First-principles data

Formula & Space group & System & Method & Remark & me* [m_e] & observed \\
\hline
NaSbF6 & Fm-3m, no. 225 & -1.5% axial strain in the [111] direction & LDA & - & 0.83 & - \\
Na2Cu2SeTe & P4mm, no. 99 & - & r²SCAN & - & 0.13 & - \\
lead niobium oxide (Pb4Nb2O9) & P-3m1, no. 164 & - & SCAN & - & 0.52 & - \\
barium strontium hafnium oxide (BaSrHf2O6) & Fm-3m, no. 225 & at the lattice parameters of BaSrTi2O6 & GGA-PBEsol & - & 0.41 & - \\
lead cadmium sulfide (Pb3CdS4) & R-3m, no. 166 & - & LDA (VWN) & doubtful & 0.17 & - \\
NaSbI4 & C2/m & - & r²SCAN & - & 0.37 & - \\
CaMg2C3N6 & C2/m & - & LDA & - & 0.85 & - \\
PbSeO3 & P21/m, no. 11 & - & r2SCAN+rVV10 & - & 0.62 & - \\
lead hafnium titanium oxide (Pb3Hf2TiO9) & Cm, no. 8 & - & GGA-PBEsol & doubtful & 1.33 & - \\
Y3Sc2InN6 & P3m1 & - & r²SCAN & - & 0.38 & - \\
C & Fd-3m & +2% biaxial strain in the (001) plane & revPBE & - & 0.40 & unstrained C (diamond, Fd-3m): electron mass = 0.386 m_e (single crystal, conductivity, time-resolved cyclotron resonance) \\
ZrSiC2 & P3m1 & +2.4% uniaxial strain along [11-20] & PW91 & doubtful & 0.30 & - \\
AlBN2 & P-4m2, no. 115 & (110) plane strained biaxially by -1% & r²SCAN & - & 0.40 & - \\
ordered InP0.75As0.25 & I-42m, no. 121 & - & GGA-PBEsol & - & 0.03 & - \\
cubic BAs & F-43m, no. 216 & ε_biax = +2.4% in the (111) plane, all other strains zero & GGA-PBEsol & - & 0.31 & - \\
BaFCl & P4/nmm, no. 129 & at the lattice parameters of SrFCl & PBE+D3 & - & 0.48 & - \\